With r2SCAN, we obtain for Ge1 Te1 Th1 (space group I4/mmm) a unit-cell volume (Z = 4) of 329.3 Å³.

Calculations on Mo1 S4 V1 (space group Amm2) with rVV10 yield a unit-cell volume (Z = 2) of 217.5 Å³.

With PET-OMAD-S (machine-learned potential), we obtain for Cs1 K1 S1 (space group P42/mmc) a unit-cell volume of 231.4 Å³ and a number of atoms in the cell of 6.

With rMS-RPBEl, we obtain for Ni1 Ti2 (space group I4/mmm) a unit-cell volume of 87.61 Å³ and a number of formula units Z of 2.

Calculations on Mn1 Sb2 Ti1 (space group P-3m1) with PBE yield a unit-cell volume of 84.92 Å³, a number of atoms in the cell of 4 and a volume per atom of 21.23 Å³.

Calculations on Cs2TeO3 (space group P321) with r2SCAN yield a unit-cell volume of 319.7 Å³ and a number of atoms in the cell of 12.

With PBEsol, we obtain for FeCo5Ga4 (space group P4/mmm) a unit-cell volume (10 atoms) of 113.9 Å³.

Calculations on Mn2Ir3PdAu (space group Cmmm) with r2SCAN yield a unit-cell volume of 411.0 Å³ and a number of atoms in the cell of 28.

Calculations on Cd1 Pb1 S6 Sn4 (space group P2/m) with r2SCAN yield a unit-cell volume of 291.7 Å³, a number of formula units Z of 1 and a volume per atom of 24.31 Å³.

Calculations on NbIrSi (space group F-43m) with optB88-vdW yield a unit-cell volume (12 atoms) of 211.7 Å³.

With PBEsol, we obtain for C3 Ge1 Pb4 (space group P-4m2) a unit-cell volume of 171.7 Å³ and a number of atoms in the cell of 8.

With r2SCAN+rVV10, we obtain for C15H13FO2 (space group P-1) a unit-cell volume (62 atoms) of 550.6 Å³ and a volume per atom of 8.880 Å³.

With LDA, we obtain for In1 O2 Pd1 (space group R-3m) a unit-cell volume (hexagonal axes, 12 atoms) of 161.6 Å³.

Calculations on C4 Ca1 Zr1 (space group P-1) with r2SCAN yield a unit-cell volume (6 atoms) of 78.54 Å³ and a volume per atom of 13.09 Å³.

With PET-OMat-S (machine-learned potential), we obtain for S3 Sc2 Y1 (space group P-3m1) a unit-cell volume (6 atoms) of 113.3 Å³.

With rVV10, we obtain for Cl1 I1 Pb1 (space group Pnma) a unit-cell volume of 373.1 Å³ and a number of atoms in the cell of 12.

Calculations on Ca2AgPtIn4 (space group Amm2) with r2SCAN yield a unit-cell volume of 372.3 Å³ and a number of formula units Z of 2.

With PET-OMat-S (machine-learned potential), we obtain for Mn4 Sn4 Y3 (space group Immm) a unit-cell volume of 484.2 Å³, a number of atoms in the cell of 22 and a volume per atom of 22.01 Å³.

With MACE-MPA-0 (machine-learned potential), we obtain for Ge3 N8 Si3 (space group R-3m) a unit-cell volume (hexagonal axes) of 386.8 Å³ and a number of atoms in the cell of 42.

Calculations on Ba3 In2 P4 (space group C2/c) with PBE yield a unit-cell volume (Z = 4) of 1103 Å³ and a volume per atom of 30.65 Å³.

Calculations on Al1 Ge2 Mn2 (space group Cmmm) with r2SCAN yield a unit-cell volume of 2370 Å³, a number of formula units Z of 28 and a volume per atom of 16.93 Å³.

With r2SCAN, we obtain for F7 Hf1 Rb1 Yb1 (space group Cmcm) a unit-cell volume (40 atoms) of 664.8 Å³ and a volume per atom of 16.62 Å³.

Calculations on NiCo2SiGe (space group P-6m2) with PBE yield a unit-cell volume (Z = 1) of 61.96 Å³.

With r2SCAN+D3(BJ), we obtain for Al4 Cu1 (space group R-3m) a unit-cell volume (hexagonal axes) of 219.6 Å³ and a number of atoms in the cell of 15.

Calculations on Mo5B2P (space group I4/mcm) with r2SCAN yield a unit-cell volume of 395.5 Å³ and a number of atoms in the cell of 32.

With LDA, we obtain for Na1 S2 Y1 (space group R-3m) a unit-cell volume (hexagonal axes, Z = 3) of 255.1 Å³.

Calculations on C3 N3 Nb1 Ta5 (space group Imm2) with PBEsol yield a unit-cell volume (24 atoms) of 278.4 Å³.

Calculations on Al2 As6 Ga1 In3 (space group Cm) with r2SCAN yield a unit-cell volume (24 atoms) of 611.8 Å³ and a volume per atom of 25.49 Å³.

With HSE06, we obtain for Ca1 O3 V1 (space group P4mm) a unit-cell volume (5 atoms) of 61.30 Å³.

Calculations on Hg1 Pb1 Se1 Te1 (space group P-6m2) with rVV10 yield a unit-cell volume (Z = 2) of 311.7 Å³ and a volume per atom of 38.96 Å³.

Calculations on MgPd2Ga (space group P4/mmm) with PBEsol yield a unit-cell volume of 58.93 Å³, a number of formula units Z of 1 and a volume per atom of 14.73 Å³.

With HSE06, we obtain for NiCuAl4 (space group C2/m) a unit-cell volume of 167.3 Å³, a number of atoms in the cell of 12 and a volume per atom of 13.94 Å³.